We ran WC on tetragonal Hg2SSe (space group #115) and found that its unit cell volume (4 atoms) is 109.5 Å³.

We ran GGA-PBE on tetragonal AlBP2 (space group #115) and found that its unit cell volume is 64.26 Å³ and its number of formula units Z is 1.

When trigonal Hf3S5Se3Ti (space group #156) is calculated with optPBE-vdW, the unit cell volume is 285.9 Å³, the number of atoms in the cell is 12 and the volume per atom is 23.82 Å³.

We ran r²SCAN on hexagonal GePPd6Si (space group #174) and found that its unit cell volume (9 atoms) is 130.1 Å³ and its volume per atom is 14.46 Å³.

We ran HSEsol on VWRhPt (space group Pmmm) and found that its unit cell volume is 55.38 Å³, its number of atoms in the cell is 4 and its volume per atom is 13.84 Å³.

We ran GGA-PBEsol on tetragonal O3SnTi and found that its unit cell volume is 64.62 Å³, its number of atoms in the cell is 5 and its volume per atom is 12.92 Å³.

We ran r2SCAN+rVV10 on hexagonal BrClFe (space group #186) and found that its unit cell volume is 138.1 Å³ and its number of formula units Z is 2.

When hexagonal zirconium disulfide (ZrS2) (space group #186) is calculated with BEEF-vdW, the unit cell volume is 149.3 Å³ and the number of atoms in the cell is 6.